At the r²SCAN+rVV10 level, monoclinic C6H6N2O8U in Pc, #7 shows a bulk/shear modulus ratio of 1.81, a speed of longitudinal sound waves of 3.62 km s⁻¹, a speed of sound (transverse waves) of 2.04 km s⁻¹, an average sound velocity of 2.27 km s⁻¹, a Debye temperature θ_D of 311 K and a κ_min of 0.91 W/m-K.